With r²SCAN, we obtain for Ag3Ca2F7 (#36) an electron density of states mass of 0.70 m_e, an effective density of conduction states at 300 K of 1.5e+19 per cm³, a distance to the next conduction band of 1.49 eV, a hole mass of 8.2 m_e, a hole density of states mass of 7.6 m_e and an effective density of valence states at 300 K of 5.2e+20 per cm³. Calculations on C6H15N3O7 (#4) with r2SCAN+rVV10 yield an electron density of states mass of 21 m_e, an effective density of conduction states at 300 K of 2.4e+21 per cm³, a distance to the next conduction band of 0.00 eV, a hole density of states mass of 26 m_e, an effective density of valence states at 300 K of 3.4e+21 per cm³ and a distance to the next valence band of 0.00 eV. With r²SCAN, we obtain for GaLi5S4 (#11) an electron density of states mass of 0.62 m_e, an effective density of conduction states at 300 K of 1.2e+19 per cm³, a distance to the next conduction band of 0.54 eV, a hole mass of 0.88 m_e, a hole density of states mass of 1.4 m_e and an effective density of valence states at 300 K of 4.3e+19 per cm³. With r2SCAN+rVV10, we obtain for SnMgBaS4 (#43) an electron density of states mass of 0.64 m_e, an effective density of conduction states at 300 K of 1.3e+19 per cm³, a distance to the next conduction band of 0.04 eV, a hole mass of 1.7 m_e, a hole density of states mass of 3.0 m_e and an effective density of valence states at 300 K of 1.3e+20 per cm³. Calculations on orthorhombic distrontium silicide (#62) with r²SCAN yield an electron density of states mass of 0.34 m_e, an effective density of conduction states at 300 K of 5.1e+18 per cm³, a distance to the next conduction band of 0.65 eV, a hole mass of 0.65 m_e, a hole density of states mass of 1.3 m_e and an effective density of valence states at 300 K of 3.8e+19 per cm³. Calculations on IrNiLiF6 (#102) with r2SCAN+U yield an electron density of states mass of 15 m_e, an effective density of conduction states at 300 K of 1.5e+21 per cm³, a distance to the next conduction band of its spin of 0.00 eV, a hole mass of 16 m_e, a hole density of states mass of 10 m_e and an effective density of valence states at 300 K of 8.3e+20 per cm³. Calculations on In2BaF8 (#12) with r²SCAN yield an electron density of states mass of 0.49 m_e, an effective density of conduction states at 300 K of 8.5e+18 per cm³, a distance to the next conduction band of 2.62 eV, a hole mass of 8.8 m_e, a hole density of states mass of 14 m_e and an effective density of valence states at 300 K of 1.3e+21 per cm³. Calculations on AmNaP2S6 (#2) with r²SCAN yield an electron density of states mass of 6.3 m_e, an effective density of conduction states at 300 K of 4e+20 per cm³, a distance to the next conduction band of its spin of 0.00 eV, a distance to the conduction bottom of the other spin of 2.59 eV, a hole mass of 3.0 m_e and a hole density of states mass of 2.5 m_e. Calculations on cotunnite (lead chloride) (#62) with r2SCAN+rVV10 yield an electron density of states mass of 3.0 m_e, an effective density of conduction states at 300 K of 1.3e+20 per cm³, a distance to the next conduction band of 0.00 eV, a hole mass of 2.4 m_e, a hole density of states mass of 5.8 m_e and an effective density of valence states at 300 K of 3.5e+20 per cm³. With r²SCAN, we obtain for Cs2Ag2PbF6 (C2/m) an electron density of states mass of 1.9 m_e, an effective density of conduction states at 300 K of 6.5e+19 per cm³, a distance to the next conduction band of 1.42 eV, a hole mass of 3.3 m_e, a hole density of states mass of 7.3 m_e and an effective density of valence states at 300 K of 4.9e+20 per cm³. With r²SCAN, we obtain for silver hexafluoroarsenate (AgAsF6) (#148) an electron density of states mass of 0.63 m_e, an effective density of conduction states at 300 K of 1.3e+19 per cm³, a distance to the next conduction band of 3.67 eV, a hole mass of 35 m_e and a distance to the next valence band of 0.00 eV. With r²SCAN, we obtain for VK2O2F3 (#62) an electron density of states mass of 11 m_e, an effective density of conduction states at 300 K of 9.6e+20 per cm³, a distance to the next conduction band of 0.00 eV, a hole mass of 5.1 m_e, a hole density of states mass of 7.5 m_e and an effective density of valence states at 300 K of 5.1e+20 per cm³.